* LiCu₃ (Pm-3m): GGA-PBEsol formation energy -0.01 eV/atom
* Ba₂PCl (R-3m): GGA-PBEsol formation energy -1.71 eV/atom
* InAlO₃ (R3c): LAK (remark: doubtful: it includes the strain energy of another functional's geometry) formation energy -2.60 eV/atom
* Zr₃Cd₂ (I4/mmm): r²SCAN formation energy -0.14 eV/atom
* HfZrCN (P3m1): GGA-PBEsol (remark: doubtful: it includes the strain energy of another functional's geometry) formation energy -1.46 eV/atom
* BaMgSbBr (P-3m1): r2SCAN+rVV10 formation energy -1.50 eV/atom
* BaHgSn (P63mc): r2SCAN+rVV10 formation energy -0.72 eV/atom
* AgZnPS₄ (I-4): GGA-PBE formation energy -0.38 eV/atom